Computed values

Fe<sub>7</sub>Co<sub>5</sub>PdNi in P4mm / DFT (PBEsol) / elastic constant C<sub>13</sub> 202.7 GPa / elastic constant C<sub>33</sub> 238.4 GPa / elastic constant C<sub>44</sub> 132.7 GPa / maximum site-projected spin moment 2.854 μB / Poisson's ratio (Hill) 0.350
LaPtNiAl in R3m / DFT (PBEsol) / elastic constant C<sub>13</sub> 69.22 GPa / elastic constant C<sub>33</sub> 131.6 GPa / elastic constant C<sub>44</sub> 23.88 GPa / direction-averaged Drude plasma frequency 4.742 eV / in-plane Drude plasma frequency 5.178 eV / free-carrier plasma energy in the c direction 3.717 eV
PdAgZn in I4mm / HSE12s (remark: doubtful: it relaxed to a cell whose proportions differ from the given one's by over 8%) / elastic constant C<sub>13</sub> 98.50 GPa / elastic constant C<sub>33</sub> 119.1 GPa / elastic constant C<sub>44</sub> 60.18 GPa / Poisson's ratio (Hill) 0.371 / longitudinal acoustic velocity (polycrystalline average) 3.803 km s⁻¹ / aggregate shear-wave velocity V<sub>S</sub> 1.722 km s⁻¹
Mo<sub>2</sub>RhAl in P4/mmm / r2SCAN meta-GGA / elastic constant C<sub>13</sub> 186.0 GPa / elastic constant C<sub>33</sub> 281.8 GPa / elastic constant C<sub>44</sub> 155.1 GPa / Poisson's ratio (Hill) 0.310 / longitudinal acoustic velocity (polycrystalline average) 6.341 km s⁻¹ / aggregate shear-wave velocity V<sub>S</sub> 3.326 km s⁻¹